Compound; Symmetry; Method; Result
Mn2ZnGa; P4/mmm, No. 123; r²SCAN; "unit cell volume 56.20 Å³; number of formula units Z 1"
YOF; Pca21; HSE06; unit cell volume (12 atoms) 165.1 Å³
VRu2As; Fm-3m; PBE; "unit cell volume 223.7 Å³; number of formula units Z 4"
Mg2Cd2S3Se; P4/mmm, No. 123; AM05; "unit cell volume 158.5 Å³; number of atoms in the cell 8; volume per atom 19.81 Å³"
NiFe; P-6m2, No. 187; SevenNet-0 (machine-learned potential); "unit cell volume 22.35 Å³; number of atoms in the cell 2"
Mg3RuGa2; Immm, No. 71; r²SCAN; "unit cell volume 212.4 Å³; number of atoms in the cell 12; volume per atom 17.70 Å³"
K3PoS2; P-62m, No. 189; r2SCAN+rVV10; "unit cell volume 426.2 Å³; number of formula units Z 2"
MgCu4P2; C2/m; PET-OMAD-S (machine-learned potential); "unit cell volume (Z = 2) 187.1 Å³; volume per atom 13.36 Å³"
GeSi5; Imm2, No. 44; PBE; "unit cell volume (Z = 2) 250.8 Å³; volume per atom 20.90 Å³"
CsMoBr6; R-3m, No. 166; PBEsol; unit cell volume (hexagonal axes, 24 atoms) 784.5 Å³
Hf5Te; C2/m; r2SCAN+D3(BJ)-ATM; "unit cell volume 263.1 Å³; number of atoms in the cell 12"
IrZnGa2; Cmcm, No. 63; r²SCAN; "unit cell volume (16 atoms) 241.8 Å³; volume per atom 15.11 Å³"
Sc4SnN2Se; P-6m2, No. 187; MACE-MPA-0 (machine-learned potential); "unit cell volume 131.6 Å³; number of formula units Z 1"
CuAuI2; Pm, No. 6; r2SCAN+rVV10; "unit cell volume (Z = 1) 116.8 Å³; volume per atom 29.19 Å³"
LaPdP; I41md; BEEF-vdW; unit cell volume (12 atoms) 259.6 Å³
BaGe; Cmcm; r²SCAN; "unit cell volume 264.8 Å³; number of atoms in the cell 8; volume per atom 33.10 Å³"
Ga2PAs; P-3m1, No. 164; PET-OMat-S (machine-learned potential); "unit cell volume 296.3 Å³; number of formula units Z 4"
Y4Ga2Te3; P-3m1, No. 164; r2SCAN+rVV10; "unit cell volume 235.4 Å³; number of formula units Z 1"
LiO; Immm, No. 71; r²SCAN; "unit cell volume (8 atoms) 67.28 Å³; volume per atom 8.410 Å³"
CuVSSe; Pmm2, No. 25; PET-OMat-S (machine-learned potential); unit cell volume (Z = 1) 81.85 Å³
TiPbCSn; P3m1; PBEsol; "unit cell volume 163.3 Å³; number of atoms in the cell 8"
TaNb2WS8; Imm2, No. 44; r2SCAN+D3(BJ); unit cell volume (24 atoms) 458.9 Å³
K3Ba2US6; C2/m, No. 12; r2SCAN+rVV10; "unit cell volume (Z = 2) 717.6 Å³; volume per atom 29.90 Å³"
AuSbO4; I-4, No. 82; HSE06; unit cell volume (Z = 2) 187.7 Å³